First-principles data

When mobile holes (h⁺) in ordered Ga0.25Al0.75P (P-43m) is calculated with HSE06 + spin-orbit coupling, the thermopower at 900 K for a doping level of 1e+18 cm⁻³ is 722 uV/K, the thermopower at 900 K for a doping level of 1e+19 cm⁻³ is 524 uV/K, the thermopower at 900 K for a doping level of 1e+20 cm⁻³ is 328 uV/K and the thermopower at 900 K for a doping level of 1e+21 cm⁻³ is 146 uV/K.

When the point defect Cu_Zn in MgCdZn2Te4 (Amm2) (substituted fraction x = 1/8) is calculated with DFT-HSE06 (remark: doubtful: it includes the strain energy of another functional's geometry), the energy of substitution is 1.62 eV.

When amorphous Si91Sr9 oxynitride with 67% N is calculated with r2SCAN+rVV10 (remark: a learned potential made the glass), the harmonic vibrational heat capacity per unit mass at 500 K is 0.874 J/g·K and the harmonic vibrational heat capacity per unit mass at 600 K is 0.934 J/g·K.

When Zr on La's site in KNaLaNbO5 (P4/nmm) is calculated with DFT-HSE06 (remark: further charges may be stable), the (0/1+) thermodynamic transition level above the valence band edge is 4.46 eV, the (0/1+) thermodynamic transition level below the conduction band edge is 0.61 eV, the (1-/0) thermodynamic transition level above the valence band edge is 4.83 eV and the (1-/0) thermodynamic transition level below the conduction band edge is 0.23 eV.

We ran DFT-r2SCAN on LiLa2ScS5 (Cmc21) and found that its valence-band separation E_v1 − E_v2 is 0.02 eV.

We ran DFT-r2SCAN on Cu2NiSi (P4/mmm) and found that its Ni NQCC (absolute value) is 21.7 MHz, its frequency of the uppermost Ni NQR line is 10.9 MHz, its silicon electric field gradient (V_zz) is 1.20 ×10²¹ V/m² and its asymmetry parameter of the electric field gradient at Si is 0.00.

When BaSrZnTeO6 (F-43m) is calculated with DFT-HSE06, the wavenumber of the lowest-lying optical phonon at the Brillouin zone centre (negative if imaginary) is -72.44 cm⁻¹.

We ran DFT-r2SCAN on Y2Ni2Pt5Cu (P4/mbm) and found that its Ni-projected spin moment magnitude from a calculation with spin-orbit coupling is 0.46 Bohr magnetons and its total spin magnetization with SOC is 1.27 μB per formula unit.

When TiNi2ZnAl4 (I4/mmm) is calculated with DFT-r2SCAN, the bulk modulus B is 134 GPa.

When Y3CrAl3Sn2 (P-62m) is calculated with DFT-r2SCAN, the DOS at the Fermi level is 0.24 per eV per atom.

We ran DFT-r2SCAN on Sr7Os4O19 (C2/m) (at 300 K) and found that its cubic anharmonic force as a percentage of the harmonic force at classical thermal displacements is 17, its percentage of the inverse lifetime of heat-carrying phonons due to four-phonon collisions is 11 and its 100 × κ_C/(κ_P + κ_C) is 24.

When rock salt BaO is calculated with r2SCAN0, the elastic constant C33 is 137 GPa, the elastic constant C44 is 36.1 GPa and the elastic constant C66 is 36.1 GPa. Experiment gives BaO (Fm-3m) a C44 of 34 GPa (NaCl structure).

When NiCu (I41/amd) is calculated with DFT-r2SCAN, the ε_2^inter(3 eV) is 10 and the ε_2^inter(5 eV) is 4.2.

When Cu3PO4 (P-3m1) is calculated with DFT-r2SCAN, the theoretical band gap is 0.73 eV.

When Li3Sr2PaSe6 (C2/m) is calculated with r2SCAN+rVV10, the valence-band separation E_v1 − E_v2 is 0.18 eV.

We ran r2SCAN+rVV10 with HSE06 band edges on Pd(001) on NaTaO3(120) (orthorhombic perovskite structure) and found that its electron injection barrier is 0.85 eV.

We ran DFT-r2SCAN on TiTa5Ir2 (P-4m2) and found that its elastic constant C11 is 490 GPa, its elastic constant C12 is 129 GPa, its elastic constant C13 is 130 GPa, its elastic constant C33 is 470 GPa, its elastic constant C44 is 98.4 GPa and its elastic constant C66 is 99.8 GPa.

When Ti2BC (Cmcm) is calculated with r2SCAN with the coupling to phonons, the Sommerfeld coefficient γ (r2SCAN, SOC-corrected where applicable) is 4.61 mJ/(mol K²).

We ran DFT-r2SCAN on NaRuPb2O6 (R3) and found that its atomic volume is 13.5 Å³ per atom.

When the V_Ga-Be_Ga complex in wurtzite GaN is calculated with DFT-r2SCAN (remark: Be_Ga–v_Ga(-4) may not be converged; Be_Ga–v_Ga can rearrange into a lower defect), the association energy for Be_Ga[1-] + V_Ga[3-] → (Be_Ga–V_Ga)[4-] (energy cost of separating the pair) is -1.26 eV.

When the point defect H_i in Ag2(NO3)Br (Pnma) (μ_i fixed by the host's decomposition phases) is calculated with r2SCAN with HSE06 band edges (remark: By its imaginary polar vibration the perfect crystal would distort at 0 K, and these numbers are for the undistorted form), the ΔE_f(q = +1) with the Fermi energy at the VBM is 0.17 eV and the ΔE_f(q = -1) with the Fermi energy at the VBM is 4.00 eV.

When the (100) GdAgSe2 surface (I4_1md) (GdAgSe2 termination above GdAgSe2, from the bulk band edges) is calculated with r2SCAN+rVV10, the surface ionization energy is 4.18 eV.

We ran DFT-r2SCAN on TiNbFe4 (F-43m) and found that its unscreened Drude plasma frequency ħω_p is 3.52 eV, its ħω of the lowest plasmon is 9.68 eV, its −ε′/ε″ (633 nm) is 0.05, its solar-weighted absorptance of an optically thick sample is 40 %, its daylight transmission at 10 nm thickness is 16 % and its average interband ε₂ between 800 and 2500 nm is 40.

When CaSb2O6 (P4/mmm) is calculated with DFT-HSE06, the enthalpy of formation is -1.79 eV/atom.